Q: What does r2SCAN give for CsRbAu2 (Amm2)?
A: The density is 6.66 g/cm³, the energy above competing phases is 5 meV/atom and the cohesive energy is 2.40 eV/atom.

Task: estimate the r2SCAN+SOC result for electrons in GaAlP2 (R3m).
Answer: highest power factor over relaxation time (with a coefficient of at least 100 microvolt per K, 600 K) 40 ×10¹⁰ W/(m K² s)

Q: What does r2SCAN give for SrCaAuSn (No. 216)?
A: The volume is 28.2 Å³ per atom.

Q: What does r2SCAN give for CrSbTe (No. 198) (calculated at 300 K)?
A: The cubic forces at classical thermal displacements percent of harmonic is 17, the four phonon percent of heat carrying phonons scattering is 6 and the tunnelling percent of conductivity is 1.

Q: What does r2SCAN give for La5Pd (No. 65)?
A: The resistivity times mean free path along worst axis is 19.7 ×10⁻¹⁶ Ω m².

Task: estimate the r2SCAN result for GdAuAs2 (No. 62).
Answer: states at Fermi level with spin-orbit coupling 0.11 per eV per atom

Task: estimate the PBEsol result for Sn3SiO8 (P-4m2) (remark: doubtful: the cell and its end members may not have kept one structure).
Answer: energy of mixing from SiO2 and SnO2 in the Fd-3m structure 24.60 meV/atom

Q: What does Boltzmann equation in r2SCAN+rVV10 give for PbBi2Te4 (No. 166) (temperature: 300)?
A: The mean width of the phonons, as a share of their frequency, at 300 K by the Boltzmann equation in r2SCAN is 2.53 % and the share of the lattice thermal conductivity that is tunnelling between modes at 300 K by the Boltzmann equation in r2SCAN is 8.68 %.